Computed values

formula	theory	remark	result
Pnma MgB4(100) on R3m MoS2(0001)	r2SCAN+rVV10 with HSE06 band edges	-	valence band offset ΔEv (positive if lower in MoS₂) 1.56 eV; conduction band offset ΔEc (positive if lower in MoS₂) 0.820 eV
cubic CdSe(110) deposited on Cu₂SiSe₃(010)	r2SCAN+rVV10 with HSE06 band edges	-	valence band offset ΔEv (positive if lower in Cu₂SiSe₃) -0.95 eV; conduction band offset ΔEc (positive if lower in Cu₂SiSe₃) -0.98 eV
P-3m1 La2O2Se(01-11) on P-1 Nb2Se9(001)	r2SCAN+rVV10 with HSE06 band edges	-	valence band offset ΔEv (positive if lower in Nb₂Se₉) 0.104 eV; conduction band offset ΔEc (positive if lower in Nb₂Se₉) 1.88 eV
LiI(100) deposited on KMnF₃(100)	r2SCAN+rVV10 with HSE06 band edges	-	valence band offset ΔEv (positive if lower in KMnF₃) 0.933 eV; conduction band offset ΔEc (positive if lower in KMnF₃) 0.821 eV
C2/m Sc2Si2O7(110) on C2/m In2Si2O7(110)	r2SCAN+rVV10 with HSE06 band edges	-	valence band offset ΔEv (positive if lower in In₂Si₂O₇) 0.183 eV; conduction band offset ΔEc (positive if lower in In₂Si₂O₇) 1.79 eV
P63/mmc Li3As(0001) on P-4m2 Ga2AsP(100) [zincblende (110)]	r2SCAN+rVV10 with HSE06 band edges	-	valence band offset ΔEv (positive if lower in Ga₂AsP) -0.0237 eV; conduction band offset ΔEc (positive if lower in Ga₂AsP) -0.702 eV
ScN(100) deposited on ZnTe(100)	r2SCAN+rVV10 with HSE06 band edges	-	valence band offset ΔEv (positive if lower in ZnTe) 0.06 eV; conduction band offset ΔEc (positive if lower in ZnTe) -1.06 eV
LaFeO₃(001) deposited on Ba₃V₂O₈(011̄2)	r2SCAN+rVV10 with HSE06 band edges	-	valence band offset ΔEv (positive if lower in Ba₃V₂O₈) 1.48 eV; conduction band offset ΔEc (positive if lower in Ba₃V₂O₈) -0.20 eV
AgInS₂(101) deposited on ZnSiAs₂(101), coincidence cell 2	hybrid DFT (HSE06)	this method missed its lab check	valence band offset ΔEv (positive if lower in ZnSiAs₂) -0.13 eV; conduction band offset ΔEc (positive if lower in ZnSiAs₂) -0.37 eV
I4/mmm Ba2ZnN2(001) on Fm-3m MgO(100), fit 2	r2SCAN+rVV10 with HSE06 band edges	-	valence band offset ΔEv (positive if lower in MgO) 2.96 eV; conduction band offset ΔEc (positive if lower in MgO) -2.54 eV
MgAl₂Se₄(0001) deposited on hexagonal MoTe₂(0001)	r2SCAN+rVV10 with HSE06 band edges	-	valence band offset ΔEv (positive if lower in MoTe₂) -0.45 eV; conduction band offset ΔEc (positive if lower in MoTe₂) 0.30 eV
TaBO₄(110) deposited on BaSiO₃(001)	r2SCAN+rVV10 with HSE06 band edges	-	valence band offset ΔEv (positive if lower in BaSiO₃) -0.70 eV; conduction band offset ΔEc (positive if lower in BaSiO₃) -1.86 eV
Ag₂SiO₃(001) deposited on AgYTe₂(100)	r2SCAN+rVV10 with HSE06 band edges	-	valence band offset ΔEv (positive if lower in AgYTe₂) -0.25 eV; conduction band offset ΔEc (positive if lower in AgYTe₂) 0.33 eV
I-42m Ag2ZnSnS4(001) on F-43m BP(110)	r2SCAN+rVV10 with HSE06 band edges	-	valence band offset ΔEv (positive if lower in BP) 0.482 eV; conduction band offset ΔEc (positive if lower in BP) -0.144 eV
GaSb(100) deposited on MgSiAs₂(101)	r2SCAN+rVV10 with HSE06 band edges	-	valence band offset ΔEv (positive if lower in MgSiAs₂) 1.04 eV; conduction band offset ΔEc (positive if lower in MgSiAs₂) -0.101 eV
Ag₃AsS₄(010) deposited on Rb₂Se₃(110)	r2SCAN+rVV10 with HSE06 band edges	-	valence band offset ΔEv (positive if lower in Rb₂Se₃) -0.559 eV; conduction band offset ΔEc (positive if lower in Rb₂Se₃) -0.514 eV
Sb₂Se₃(100) deposited on PbI₂(0001) [4H polytype]	r2SCAN+rVV10 with HSE06 band edges	-	valence band offset ΔEv (positive if lower in PbI₂) 1.07 eV; conduction band offset ΔEc (positive if lower in PbI₂) 0.208 eV
ZrSe₃(001) deposited on SrMg₂As₂(0001)	r2SCAN+rVV10 with HSE06 band edges	-	valence band offset ΔEv (positive if lower in SrMg₂As₂) -0.19 eV; conduction band offset ΔEc (positive if lower in SrMg₂As₂) -1.10 eV
PbSe(100) deposited on RuP₂(101)	r2SCAN+rVV10 with HSE06 band edges	-	valence band offset ΔEv (positive if lower in RuP₂) 0.228 eV; conduction band offset ΔEc (positive if lower in RuP₂) -0.507 eV
OsSb₂(110) deposited on cubic GaN(110)	r2SCAN+rVV10 with HSE06 band edges	-	valence band offset ΔEv (positive if lower in GaN) 1.09 eV; conduction band offset ΔEc (positive if lower in GaN) -1.03 eV
CuInTe₂(001) deposited on InGaSb₂(001) [zincblende (100)], coincidence cell 3	r2SCAN+rVV10 with dielectric-dependent hybrid r2SCAN band edges	not checked against measurements	valence band offset ΔEv (positive if lower in InGaSb₂) -0.04 eV; conduction band offset ΔEc (positive if lower in InGaSb₂) 0.68 eV
hexagonal GaN(112̄0) deposited on ScAl₃N₄(010) [wurtzite (11-20)]	r2SCAN+rVV10 with HSE06 band edges	-	valence band offset ΔEv (positive if lower in ScAl₃N₄) 0.697 eV; conduction band offset ΔEc (positive if lower in ScAl₃N₄) -1.14 eV
cubic CuI(110) deposited on SrN₆(011)	r2SCAN+rVV10 with HSE06 band edges	-	valence band offset ΔEv (positive if lower in SrN₆) 2.10 eV; conduction band offset ΔEc (positive if lower in SrN₆) -0.26 eV
R3c BiAlO3(11-20) on F-43m SiC(110)	r2SCAN+rVV10 with HSE06 band edges	-	valence band offset ΔEv (positive if lower in SiC) -1.90 eV